δ-Ti3Hg | r2SCAN+rVV10 | unit cell volume (4 atoms) 71.20 Å³
L10 PtCo | SevenNet-0 (machine-learned potential) (remark: not the ground state) | cell volume 27.16 Å³ | number of formula units Z 1
Zr2CrMn2Fe intermetallic (space group C2/m, no. 12) | r²SCAN (remark: doubtful) | cell volume 190.9 Å³ | number of atoms in the cell 12 | volume per atom 15.91 Å³
scandium magnesium platinum silicide (Sc3Mg3PtSi2) (space group P-62m, no. 189) | r²SCAN | volume of the unit cell (9 atoms) 170.0 Å³
Cd3S2Se (space group Pmn21, no. 31) | LDA | unit cell volume 304.8 Å³ | number of formula units Z 2
Ti2As (space group I4/mmm) | r²SCAN | volume of the unit cell 191.3 Å³ | number of atoms in the cell 12 | volume per atom 15.94 Å³
copper sulfide (Cu3S2) (space group R-3m, no. 166) | GGA-PBEsol | unit cell volume (hexagonal axes) 276.0 Å³ | number of formula units Z 3
magnesium aluminum titanium nitride (MgAl2TiN4) (space group P-6m2, no. 187) | GGA-PBE | conventional cell volume 88.63 Å³ | number of formula units Z 1
Bi2TcO5 (space group C2/c) | HSE | unit cell volume (Z = 4) 437.4 Å³
cubic inverse perovskite Sr3SiO | revTPSS | cell volume V 128.3 Å³ | number of formula units Z 1
Mn2PtPd intermetallic (space group P4/mmm, no. 123) | PET-OMat-S (machine-learned potential) (remark: not the ground state) | volume of the unit cell (Z = 1) 60.70 Å³ | volume per atom 15.18 Å³
beryllium zinc cadmium selenide (BeZnCd4Se6) (space group Cm, no. 8) | HSE | unit cell volume (24 atoms) 613.0 Å³
La10ZnAgPb6 intermetallic (space group P-31m, no. 162) | r²SCAN | unit-cell volume 586.0 Å³ | number of formula units Z 1
scandium bromide (ScBr) (space group R-3m, no. 166) | r2SCAN+rVV10 | unit cell volume (hexagonal axes) 309.0 Å³ | number of formula units Z 6
Ga4SiP2S (space group I-4, no. 82) | r²SCAN | unit-cell volume 334.7 Å³ | number of atoms in the cell 16
niobium phosphide (NbP) (space group P-6m2, no. 187) | GGA-PBEsol | unit-cell volume 31.16 Å³ | number of atoms in the cell 2